According to HSE06, without spin-orbit coupling, MgO (magnesium monoxide) has a calculated photodiode band gap of 6.54 eV.